First-principles data

Cs$_3$AgMn$_2$Cl$_9$ in P-3m1, No. 164 / r²SCAN+U+rVV10 / nearest neighbours (Mn–Cl) 2.45 Å / nearest neighbours (Ag–Cl) 2.63 Å / nearest neighbours (Cs–Cl) 3.57 Å